Computed values

## indium monosulfide (P-6m2)
PET-MAD-S 1.6+D3(BJ) (machine-learned potential) results
volume of the conventional unit cell (8 atoms): 209.8 Å³

## Cu4Au (I4/mmm)
DFT-r2SCAN results
volume of the conventional unit cell (Z = 2): 127.5 Å³

## LuYIr6C4 (P6/mmm)
SevenNet-l3i5 (machine-learned potential) results
volume of the conventional unit cell (12 atoms): 155.9 Å³
volume per atom: 12.99 Å³

## PbSnS2 (P4/nmm)
DFT (LDA) results
volume of the conventional unit cell (8 atoms): 190.7 Å³
volume per atom: 23.84 Å³

## Sn2Ru3Mn3 (P-6m2)
DFT-r2SCAN results
volume of the conventional unit cell: 124.5 Å³
number of formula units Z: 1
volume per atom: 15.56 Å³

## PbTa8 (I4/mmm)
SevenNet-0 (machine-learned potential) results
volume of the conventional unit cell: 337.1 Å³
number of atoms in the cell: 18

## Sn4P7N (R3)
MACE-MPA-0 (machine-learned potential) results
volume of the conventional unit cell (hexagonal axes): 735.5 Å³
number of atoms in the cell: 36
volume per atom: 20.43 Å³

## In3SbP2 (I-4m2)
DFT-r2SCAN results
volume of the conventional unit cell: 344.3 Å³
number of atoms in the cell: 12
volume per atom: 28.69 Å³

## TaTlO3 (P4/nmm)
DFT-r2SCAN results
volume of the conventional unit cell (10 atoms): 134.6 Å³

## TaTe2H (R3m)
PET-OMAD-S+D3(BJ) (machine-learned potential) results
volume of the conventional unit cell (hexagonal axes): 219.6 Å³
number of atoms in the cell: 12
volume per atom: 18.30 Å³

## Rh2LiAs (Fm-3m)
DFT-r2SCAN results
volume of the conventional unit cell: 203.0 Å³
number of atoms in the cell: 16

## AlMnSi2 (P2_1/c)
DFT-r2SCAN results
volume of the conventional unit cell (16 atoms): 217.8 Å³

## VW11Pb (I4/mmm)
DFT-r2SCAN results
volume of the conventional unit cell: 870.0 Å³
number of formula units Z: 4

## ReMoS4 (C2/m)
PBE+D3(BJ) results
volume of the conventional unit cell: 408.5 Å³
number of atoms in the cell: 24

## ZnBeSe2 (I-42d)
DFT-PBEsol results
volume of the conventional unit cell (Z = 4): 311.3 Å³

## CH2ClI (Pna21)
HSE06+D3(BJ) results
volume of the conventional unit cell: 779.0 Å³
number of formula units Z: 8
volume per atom: 19.47 Å³

## Na3BiSe3 (R3c)
r²SCAN+rVV10 results
volume of the conventional unit cell (hexagonal axes): 1040 Å³
number of formula units Z: 6

## AlIn7N8 (P3m1)
DFT-PBEsol results
volume of the conventional unit cell: 237.5 Å³
number of atoms in the cell: 16

## Mn3RbF10 (Pmma)
PBE+U results
volume of the conventional unit cell (Z = 2): 394.2 Å³
volume per atom: 14.08 Å³

## infinite-layer CuCaO2
SevenNet-l3i5 (machine-learned potential) results
volume of the conventional unit cell (4 atoms): 48.07 Å³
volume per atom: 12.02 Å³

## La2YLuO6 (R3)
MACE-MPA-0 (machine-learned potential) results
volume of the conventional unit cell (hexagonal axes, Z = 3): 478.2 Å³

## SrGeO2 (Pmmn)
DFT-r2SCAN results
volume of the conventional unit cell (Z = 2): 155.6 Å³

## Ir5Ce (F-43m)
DFT-r2SCAN results
volume of the conventional unit cell (Z = 4): 403.9 Å³

## NbBiSr2O6 (P4/mmm)
DFT-PBE results
volume of the conventional unit cell: 158.3 Å³
number of atoms in the cell: 10
volume per atom: 15.83 Å³